Calculated properties

tetragonal ReRh$_2$Pt$_2$ (space group I4/mmm, tetragonal) by r²SCAN -> Re 5d electron count per atom (filled states) 5.8, Re 5d-band center vs. E$_F$ (occupied states) -3.62 eV, Rh 4d electron count per atom (filled states) 8.2, Rh 4d-band center vs. E$_F$ (occupied states) -3.22 eV, Pt 5d electron count per atom (filled states) 8.9, Pt 5d-band center vs. E$_F$ (occupied states) -3.35 eV
CsMn2SbBr2 (space group Cmm2) by r²SCAN -> volume per atom 30.7 Å³ per atom
orthorhombic Rb$_2$Li$_5$B$_7$O$_{14}$ (space group Ama2, orthorhombic) by r²SCAN (remark: signs depend on the cell's orientation) -> electro-optic coefficient r$_{23}$ 0.63 pm/V, electro-optic coefficient r$_{42}$ 0.40 pm/V, electro-optic coefficient r$_{13}$ 0.33 pm/V, electro-optic coefficient r$_{33}$ -0.22 pm/V, electro-optic coefficient r$_{51}$ 0.03 pm/V
trigonal TaVC (space group P3m1, trigonal) by r²SCAN -> incompressibility 250 GPa
tetragonal Cs$_2$Sr$_2$AsSb (space group P4mm, tetragonal), V$_{Cs}^{0}$ (9-fold site), supercell of 24 atoms by HISS (remark: doubtful: the k-mesh, or the interpolation on it, may be too coarse) -> calculated largest E$_g$ near the Fermi energy 1.775 eV
monoclinic CsSr(CO$_3$)$_2$ (space group C2/c, monoclinic) by r²SCAN -> ΔH$_f$ -1.95 eV per atom
trigonal W$_2$MoGeC$_4$ (space group P3m1, trigonal), (11$\bar{2}$0) in-plane biaxial strain of +1% by PBEsol -> lowest Γ-point phonon frequency excluding acoustic modes (imaginary reported as negative) 47.42 cm⁻¹
rhombohedral Nb$_2$Os$_3$Sn$_2$ (space group R3m, rhombohedral), -3% strain along [0001], no Poisson relaxation by PET-OMat-S+D3(BJ) (machine-learned potential) -> E$_{strained}$ − E$_{unstrained}$ 17.41 meV per atom, σ$_{uniaxial}$ (tensile > 0) -11.12 GPa
La2ZrSe5 (space group Pnma) by r2SCAN+rVV10 -> magnitude of e²qQ/h at the Zr site 23.8 MHz, highest nuclear quadrupole resonance frequency of zirconium 6.63 MHz
triclinic K$_2$MoBrCl$_6$ (space group P1, triclinic) by r2SCAN+U+rVV10 -> energy above hull (E$_{hull}$) 147 meV per atom, D$_{calc}$ 2.45 g/cc
SrCo2(PO4)2·2H2O (space group C2/m) by r2SCAN+U shifted to the HSE06 gap -> n$_∞$ 1.69, high-frequency relative permittivity 2.87, real part of the complex refractive index at 589 nm 1.71, Δn (long-wavelength limit) 0.039, double refraction for 589 nm light 0.041, V$_d$ 64
tetragonal Sr$_2$Cu$_2$CoO$_2$S$_2$ (space group I4/mmm, tetragonal), (001) slab by r²SCAN -> surface energy σ 0.85 J m⁻²